r2SCAN+rVV10 gives HfTiTe (No. 129) a unit cell volume of 137.5 Å³ and a number of formula units Z of 2.

r2SCAN gives Ag3LaGa2O6 (C2/m) a cell volume (Z = 2) of 335.0 Å³.

PBEsol predicts that LiCaC2N (No. 8) has a cell volume of 125.6 Å³ and a number of atoms in the cell of 10.

PBE gives vacancy-ordered double perovskite potassium hexachlorotitanate (No. 225) a volume of the unit cell (36 atoms) of 951.7 Å³ and a volume per atom of 26.44 Å³.

r2SCAN gives BaMg2Cu2 (C2/m) a volume of the unit cell of 246.7 Å³ and a number of atoms in the cell of 10.

r2SCAN predicts that Rb7GdO5 (No. 1) has a unit cell volume of 320.4 Å³ and a number of atoms in the cell of 13.

PET-OMat-S (machine-learned potential) gives CoNi2 (No. 164) a unit cell volume (3 atoms) of 32.33 Å³ and a volume per atom of 10.78 Å³.

AM05 predicts that CsLiTeCl6 (No. 149) has a unit cell volume (Z = 1) of 308.1 Å³ and a volume per atom of 34.23 Å³.

PET-OMat-S (machine-learned potential) gives MgZn6S7 (No. 160) a cell volume (hexagonal axes) of 865.3 Å³ and a number of formula units Z of 3.

r2SCAN gives KAlTe2 (I4/mcm) a unit cell volume (Z = 4) of 523.8 Å³ and a volume per atom of 32.74 Å³.

PBEsol predicts that Ag3PdAuSn (No. 1) has a unit-cell volume of 102.3 Å³, a number of formula units Z of 1 and a volume per atom of 17.05 Å³.

HSE06+D3 gives defect chalcopyrite zinc gallium selenide (No. 82) a cell volume V (14 atoms) of 323.4 Å³ and a volume per atom of 23.10 Å³.

TPSS gives Cd4Zn3Se7 (No. 44) a unit cell volume (28 atoms) of 745.5 Å³ and a volume per atom of 26.63 Å³.

HSE06 predicts that RbTlSc2Se4 (P-6m2) has a cell volume V of 214.9 Å³ and a number of formula units Z of 1.

PBEsol gives CsK3H3Br (Pmmm) a unit-cell volume (8 atoms) of 227.7 Å³.

AM05 gives Ru3Al (No. 223) a unit cell volume of 109.3 Å³ and a number of formula units Z of 2.

HSE12 gives CuAgHgSiTe4 (I-4) a unit-cell volume (16 atoms) of 475.9 Å³ and a volume per atom of 29.75 Å³.

r2SCAN predicts that arsenopyrite-type iridium pernitride has a unit cell volume of 109.9 Å³ and a number of atoms in the cell of 12.

r2SCAN gives V11Ge8 (Pnma) a volume of the conventional unit cell of 1074 Å³, a number of formula units Z of 4 and a volume per atom of 14.13 Å³.

r2SCAN predicts that Mo2CoB2 (No. 71) has a unit-cell volume of 101.6 Å³ and a number of atoms in the cell of 10.

r2SCAN+rVV10 gives Tl4CrPu3S8 (No. 166) a unit cell volume (hexagonal axes, 48 atoms) of 1212 Å³ and a volume per atom of 25.25 Å³.

r2SCAN gives Ta5V (No. 65) a unit cell volume of 209.9 Å³, a number of atoms in the cell of 12 and a volume per atom of 17.49 Å³.

PBE predicts that SrNi12Si6 (No. 166) has a cell volume (hexagonal axes, 57 atoms) of 750.1 Å³.

PBEsol gives TiZrSi4 (No. 22) a volume of the unit cell of 362.0 Å³ and a number of formula units Z of 4.

PBE predicts that SiC (P-3m1) has a unit-cell volume (12 atoms) of 128.5 Å³ and a volume per atom of 10.71 Å³.

PBEsol gives zinc-blende CdS (F-43m) a cell volume of 197.6 Å³ and a number of atoms in the cell of 8.

PBEsol gives CuBiTe2 (R3m) a unit-cell volume (hexagonal axes) of 386.4 Å³ and a number of atoms in the cell of 12.

SevenNet-l3i5 (machine-learned potential) predicts that SbAlPAs (No. 160) has a unit cell volume (hexagonal axes) of 670.9 Å³ and a number of formula units Z of 6.

HSE06 gives FeB2 (P63/mmc) a unit cell volume of 43.95 Å³ and a number of atoms in the cell of 6.

r2SCAN gives La2RhAl7 (P-4m2) a unit cell volume of 204.1 Å³, a number of formula units Z of 1 and a volume per atom of 20.41 Å³.

PET-MAD-S 1.6 (machine-learned potential) gives Sc2InGaAl2N6 (No. 38) a unit-cell volume of 247.1 Å³, a number of atoms in the cell of 24 and a volume per atom of 10.30 Å³.

r2SCAN predicts that Ga2BiSb (Pmm2) has a unit cell volume of 486.7 Å³, a number of formula units Z of 4 and a volume per atom of 30.42 Å³.